DFT results

We ran r²SCAN on hexagonal Al<sub>6</sub>Ga<sub>2</sub>Co [P-62m] and found that its unit cell volume (Z = 1) is 140.2 Å³.